* RuO2 [P42/mnm, No. 136], +1% biaxial strain in the (001) plane: r2SCAN meta-GGA D(E) averaged from about 0.2 eV below to about 0.2 eV above EF 0.512 states/eV per atom, total energy per atom referenced to zero strain 2.896 meV per atom, average in-plane stress (σxx + σyy)/2 (tensile > 0) 4.262 GPa
* Pt5AlP [P4/mmm, No. 123]: r2SCAN meta-GGA calculated band gap Eg 0.00 eV
* PtS [P42/mmc, No. 131], at 6 GPa: GW (G₀W₀@PBE) calculated band gap Eg 1.10 eV; vs experiment: PtS (P42/mmc) at ambient pressure: optical gap = 0.8 eV (300 K, direct)
* ScVNi2Si2 [Pmn21, No. 31]: DFT (PBE) calculated band gap Eg 0.00 eV
* rock-salt BaS [Fm-3m, No. 225]: DFT (PBEsol) hole effective mass (harmonic mean over directions) 0.557 m_0, Hill shear modulus 26.01 GPa, Young's modulus (Voigt–Reuss–Hill average) 65.79 GPa, C11 104.7 GPa, C12 17.66 GPa
* (0001) CsCaP surface [R-3m, No. 166]: r²SCAN+rVV10 surface ionisation energy 1.55 eV
* Ge3SiO8 [P2, No. 3], -1.5% biaxial strain in the (100) plane: DFT (PBEsol) total energy per atom referenced to zero strain 6.526 meV per atom, average in-plane stress (σxx + σyy)/2 (tensile > 0) -7.615 GPa
* Na2CaBe2F8 [C2/c, No. 15]: r²SCAN0 average volume per atom 11.7 A^3/atom
* SnSb2Se5 [C2/m, No. 12]: HSE06+D3 average volume per atom 25.2 A^3/atom
* UMnB4 [Cmmm, No. 65]: r2SCAN meta-GGA maximum local moment m_max 1.69 Bohr magnetons, magnetisation μ0M 0.00 T, Fermi-level spin polarization magnitude 0.0 %
* rock-salt NaBr: DFT (PBEsol) K0 22 GPa; vs experiment: bulk modulus = 19.9 GPa (NaCl structure, 298 K, adiabatic)
* PbBiTe2Br [R-3m]: r²SCAN+rVV10 calculated density 7.07 g/cm3, ΔE vs. competing phases 20 meV per atom, cohesion energy 2.96 eV atom⁻¹
* VRuSi [F-43m, No. 216]: r2SCAN meta-GGA K0 197 GPa
* Sc2Cr4Ge5 [Ibam, No. 72]: r2SCAN meta-GGA calculated density 6.29 g/cm3, ΔE vs. competing phases -6 meV per atom, cohesion energy 4.13 eV atom⁻¹, N(EF) 0.43 per eV per atom
* NaCa2Sb [R-3m, No. 166]: HSE06 hybrid DFT calculated density 2.31 g/cm3
* CaLa [P4/mmm, No. 123]: DFT-LDA isotropic aggregate VS 1.691 km/s, Debye temperature derived from elastic moduli 171.9 K
* Ge3Sn2C3 [P3m1, No. 156], +3.6% uniaxial strain along [0001]: LAK calculated band gap Eg 0.00 eV
* Zr2N2S [P-3m1], at 2 GPa: B3LYP calculated smallest valence-to-conduction band gap at the same k-point 3.107 eV
* (0001) MoAlSi surface [P3212, No. 153], 11.0 Å film: r2SCAN meta-GGA (remark: doubtful: it includes the strain energy of another functional's geometry) γ_surf 2.19 J/m2
* RbC2N3, slab cut parallel to the (100) plane, about 9 Å thick, with P for the outermost N: PBE0@PBE electron affinity 1.53 eV
* NaTaN2 [R-3m, No. 166], -2.4% biaxial strain in the (11-20) plane, other dimensions held: r2SCAN meta-GGA (remark: doubtful) average electron effective mass 0.56 m_0
* YNiPb [P-62m]: r2SCAN meta-GGA magnetic moment per atom 0.00 Bohr magnetons per atom
* ScFe4As2 [P42/mnm, No. 136]: r2SCAN meta-GGA maximum local moment m_max 2.76 Bohr magnetons, magnetisation μ0M 1.20 T, Fermi-level spin polarization magnitude 63 %, magnetic energy difference ΔE = E_other − EFM (lowest-energy other order) 60.6 meV per magnetic atom
* Bi2TeS2 [R3m, No. 160]: r²SCAN+D4 hole effective mass in the heaviest direction 1.24 m_0, energy separation to the next band at the valence band maximum 0.46 eV, p-type Fermi surface complexity factor Nv*K* 3.4